| compound | symmetry | functional | result |
|---|---|---|---|
| OsK2Br2Cl4 | C2/m | r2SCAN+rVV10 | conduction-band effective mass along b 5.0 mₑ; effective mass of electrons at an angle of 9° to the normal of the ab plane 6.7 mₑ; effective electron mass at 9° to the a direction 19 mₑ |
| M'-TaTmO4 | - | r2SCAN | m_e* at 35° from c 1.4 mₑ; effective electron mass at 35° to the a* axis 2.7 mₑ; conduction-band effective mass along b 3.1 mₑ |